Calculated properties

Compound	Symmetry	Case	Method	Remark	Result
rhombohedral NiPt$_{2}$Si$_{4}$	R-3m	-	r²SCAN	metallic, and in good metals electrons carry most of the heat	bulk over shear modulus 3.65; longitudinal sound speed 5.18 km/s; transverse sound speed 2.32 km/s; mean sound speed 2.62 km/s; Debye temperature 317 K; minimum lattice thermal conductivity 0.90 W/(m K)
Ti2Sn3SSe9	Cm	sheet, 1 layer	rVV10	-	cleavage energy 0.38 J/m2
tetragonal Tl$_{2}$InGaSe$_{4}$	I-4	-	r²SCAN shifted to the HSE06 gap + spin-orbit coupling	-	calculated onset above band gap 0.29 eV; onset of direct absorption at 10 per μm 2.62 eV; direct absorption at 589 nm 0.00 per μm; efficiency of an ideal solar cell 0.5 μm thick by direct absorption 13.7 %
non-crystalline Al$_{0.64}$B$_{0.3}$Ge$_{0.06}$O$_{1.53}$	-	-	r²SCAN with HSE06's shift	a learned potential made the glass	calculated Tauc gap 5.407 eV; refractive index at 633 nm 1.625